First-principles data

CaAuInAl in C2/m | r2SCAN meta-GGA (remark: metallic, and in good metals electrons carry most of the heat) | K/G: 1.71 | v$_{l}$: 4.16 km s⁻¹ | shear wave velocity: 2.39 km s⁻¹ | average sound speed v$_{avg}$: 2.65 km s⁻¹ | Debye temperature: 283 K | minimal lattice thermal conductivity (k$_{min}$): 0.64 W m-1 K-1
Ni$_{16}$Ti$_{6}$Si$_{7}$ G-phase | r2SCAN meta-GGA (remark: metallic, and in good metals electrons carry most of the heat) | K/G: 1.86 | v$_{l}$: 7.30 km s⁻¹ | shear wave velocity: 4.09 km s⁻¹ | average sound speed v$_{avg}$: 4.55 km s⁻¹ | Debye temperature: 596 K | minimal lattice thermal conductivity (k$_{min}$): 1.7 W m-1 K-1
Ta4WCr in P4/mmm | r2SCAN meta-GGA (remark: metallic, and in good metals electrons carry most of the heat) | K/G: 3.13 | v$_{l}$: 4.42 km s⁻¹ | shear wave velocity: 2.09 km s⁻¹ | average sound speed v$_{avg}$: 2.35 km s⁻¹ | Debye temperature: 275 K | minimal lattice thermal conductivity (k$_{min}$): 0.74 W m-1 K-1
orthorhombic Sc$_{2}$PtSi$_{3}$ (scandium platinum silicide) in Fmmm, orthorhombic | r2SCAN meta-GGA (remark: metallic, and in good metals electrons carry most of the heat) | K/G: 1.88 | v$_{l}$: 5.96 km s⁻¹ | shear wave velocity: 3.32 km s⁻¹ | average sound speed v$_{avg}$: 3.70 km s⁻¹ | Debye temperature: 426 K | minimal lattice thermal conductivity (k$_{min}$): 1.0 W m-1 K-1
hexagonal MnAs | r2SCAN meta-GGA (remark: metallic, and in good metals electrons carry most of the heat) | K/G: 1.58 | v$_{l}$: 4.56 km s⁻¹ | shear wave velocity: 2.67 km s⁻¹ | average sound speed v$_{avg}$: 2.97 km s⁻¹ | Debye temperature: 341 K | minimal lattice thermal conductivity (k$_{min}$): 0.82 W m-1 K-1
YMg5Ni in Cmcm | r2SCAN meta-GGA (remark: metallic, and in good metals electrons carry most of the heat) | K/G: 2.47 | v$_{l}$: 5.09 km s⁻¹ | shear wave velocity: 2.61 km s⁻¹ | average sound speed v$_{avg}$: 2.92 km s⁻¹ | Debye temperature: 314 K | minimal lattice thermal conductivity (k$_{min}$): 0.75 W m-1 K-1
zincospiroffite (Zn$_{2}$Te$_{3}$O$_{8}$) | r2SCAN meta-GGA | K/G: 2.26 | v$_{l}$: 3.67 km s⁻¹ | shear wave velocity: 1.94 km s⁻¹ | average sound speed v$_{avg}$: 2.16 km s⁻¹ | Debye temperature: 262 K | minimal lattice thermal conductivity (k$_{min}$): 0.70 W m-1 K-1
In2S3 in Cc | r2SCAN+rVV10 | K/G: 1.99 | v$_{l}$: 3.41 km s⁻¹ | shear wave velocity: 1.87 km s⁻¹ | average sound speed v$_{avg}$: 2.09 km s⁻¹ | Debye temperature: 210 K | minimal lattice thermal conductivity (k$_{min}$): 0.45 W m-1 K-1